| Formula | Symmetry | Functional | Result |
|---|---|---|---|
| orthorhombic La4GaCBi | Cmcm, orthorhombic | r²SCAN | average Bader charge of La 1.40 e; average Bader charge of Ga -1.92 e; average Bader charge of C -1.95 e; average Bader charge of Bi -1.75 e |
| orthorhombic PuMnTlSe3 | Cmcm, orthorhombic | r2SCAN+rVV10 | average Bader charge of Tl 0.60 e; average Bader charge of Mn 1.02 e; average Bader charge of Pu 1.70 e; average Bader charge of Se -1.11 e |